Computed values

Formula	Space group	Theory	Result
YbSe4Cl6	P-1	r2SCAN+rVV10	states at the Fermi level per eV per atom of its element (Yb 5d) 0.015; states at the Fermi level per eV per atom of its element (Yb 4f) 3.51; states at the Fermi level per eV per atom of its element (Se 4p) 0.21; states at the Fermi level per eV per atom of its element (Cl 3p) 0.11
Ni5Rh5Pt2	C2/m	DFT-r2SCAN	states at the Fermi level per eV per atom of its element (Ni 3d) 1.00; states at the Fermi level per eV per atom of its element (Rh 4d) 1.06; states at the Fermi level per eV per atom of its element (Pt 5d) 0.58